| Formula | Space group | System | Functional | Result |
|---|---|---|---|---|
| BiNi2SbO6 | R3 | - | HSE06 | theoretical least direct gap 3.75 eV; theoretical band gap with spin-orbit coupling 3.38 eV |
| B1 calcium polonide | - | - | HSE06 | electronic permittivity 6.73; refractive index 2.59; birefringence 0.000; reflectance below the gap 0.197; electronic polarisability 10.8 Å³ per formula unit |
| (0001) Y$_2$NiAs$_2$ surface | No. 194 | terminated by NiAs over Y and, on the other side, terminated by Y over As | r2SCAN | mean surface energy 1.97 J/m²; mean tensile surface stress averaged over directions 2.0 N/m |
| T2-phase Ta$_5$GeB$_2$ | - | single B ↔ Ge site swap, charge: 0 | r2SCAN | energy to exchange two nearby atoms 2.33 eV |
| La$_3$O$_3$(O$_2$)$_2$ | No. 8 | - | HSE06 | theoretical least direct gap 2.10 eV |
| Sc$_2$HfRh$_3$Ge$_3$ | No. 38 | - | r2SCAN | absorption of a small sphere in water (400 to 700 nm) 13 μm²/μm³; absorption of a small sphere in water (700 to 1350 nm) 5.7 μm²/μm³ |
| CoIn2 | I4/mcm | - | SevenNet-0 (machine-learned potential) | lowest optical phonon at the zone centre (negative if imaginary) 44.42 cm⁻¹ |
| Ba$_2$Pd$_3$AuIn$_4$ | No. 115 | - | r2SCAN | mean Bader charge (Ba) 1.30 e; mean Bader charge (Pd) -0.91 e; mean Bader charge (Au) -0.94 e; mean Bader charge (In) 0.27 e |